Sr32RhSn16 (Im-3m) by r²SCAN => bulk modulus 27 GPa
rhombohedral SrGeF (R-3m) by GGA-PBEsol => bulk modulus 60 GPa
monoclinic FeCa<sub>2</sub>Si<sub>2</sub> (C2/m) by r²SCAN => bulk modulus 61 GPa
monoclinic NiCu<sub>2</sub>Co<sub>2</sub> (C2/m) by GGA-PBEsol => bulk modulus 204 GPa
monoclinic InHg<sub>2</sub>AgS<sub>4</sub> (Cm) by r²SCAN => bulk modulus 55 GPa
hexagonal AlCr<sub>2</sub>B<sub>6</sub> (P6/mmm) by r²SCAN => bulk modulus 235 GPa
Cs3KRb2Au3I3 (Cm) by PET-MAD-S 1.6 (machine-learned potential) => bulk modulus 10 GPa
Cr2MnSi (Immm) by r²SCAN => bulk modulus 151 GPa
trigonal AlGa<sub>3</sub>P<sub>2</sub>Sb<sub>2</sub> (P3m1) by GGA-PBEsol => bulk modulus 63 GPa
SrSO4 (Cmcm) by r²SCAN => bulk modulus 58 GPa [experiment: SrSO4 (celestite, Pnma): bulk modulus = 81.9 GPa]
V2PdN (Pmmn) by r²SCAN => bulk modulus 211 GPa
orthorhombic Co<sub>2</sub>Nb<sub>2</sub>TaZr (Fmm2) by r²SCAN => bulk modulus 190 GPa